First-principles data

AgMgGaSe3 (space group Cm), holes; r2SCAN + SOC (remark: The undoped crystal's own electrons and holes change the coefficient by 10 μV/K or more up to 10¹⁹ per cm³ at 900 K, and the second set's often at heavier doping and lower temperature too. Those values hang on the gap, and on giving electrons and holes the same relaxation time. r2SCAN usually makes a gap too narrow. HSE06 gives these bands a gap of 1.30 eV); thermoelectric power at 600 K and a carrier density of 1e+18 cm⁻³: 651 μV K⁻¹; thermoelectric power at 600 K and a carrier density of 1e+19 cm⁻³: 456 μV K⁻¹; thermoelectric power at 600 K and a carrier density of 1e+20 cm⁻³: 259 μV K⁻¹; thermoelectric power at 600 K and a carrier density of 1e+21 cm⁻³: 79 μV K⁻¹
Pt2In2O7 (space group Fd-3m), n-type conduction; HSE06 + SOC; thermoelectric power at 600 K and a carrier density of 1e+18 cm⁻³: -501 μV K⁻¹; thermoelectric power at 600 K and a carrier density of 1e+19 cm⁻³: -308 μV K⁻¹; thermoelectric power at 600 K and a carrier density of 1e+20 cm⁻³: -158 μV K⁻¹